tetragonal HfNbO4 [I41md, #109] by r²SCAN → total spin moment per formula unit 0.00 μB